Simulation summary

With r2SCAN+U, we obtain for paramontroseite VO2 (space group Pnma) (at 600 K) a median speed (heat carriers along the worst direction) of 2.7 km/s and a median lifetime (heat carriers along the worst direction) of 7.2 ps.